1. MnNi5Sb (P4/mmm): r²SCAN Drude plasma energy ħΩ_p 3.92 eV, RMS Fermi velocity 3.47 ×10⁵ m/s, product of resistivity and mean free path 14.2 ×10⁻¹⁶ Ω m², ω_p,min 3.86 eV, maximum plasma energy ħω_p 4.03 eV, product of resistivity and electron mean free path along the most favourable axis 14.2 ×10⁻¹⁶ Ω m²
2. Cd(VO)2(PO4)2 (Fdd2): r²SCAN+U energy above the ground-state hull 0.0 meV/atom, mass per unit volume 4.41 g/cm^3
3. TiNbZn2 (P4/mmm): GGA-PBEsol mean ρ_0 × λ over crystal directions 10.19 10⁻¹⁶ Ω m², ρλ perpendicular to the c-axis 8.513 10⁻¹⁶ Ω m², c-axis resistivity scaling figure of merit (ρ_0λ) 16.85 10⁻¹⁶ Ω m², polycrystalline Poisson's ratio ν (Hill average) 0.308, speed of sound (longitudinal, polycrystalline) 5.500 km/s, transverse sound velocity v_t of the polycrystalline aggregate 2.894 km/s
4. BaAgAu2Si (P4/mmm): r²SCAN ΔE_f -0.39 eV/atom